PET-OMat-S (machine-learned potential) gives Ba$_{4}$ZrSnO$_{8}$ in #65 (remark: doubtful: the cell and its end members may not have kept one structure) a mixing energy relative to Ba$_{2}$ZrO$_{4}$ and Ba$_{2}$SnO$_{4}$ in the I4/mmm structure of -6.790 meV atom⁻¹.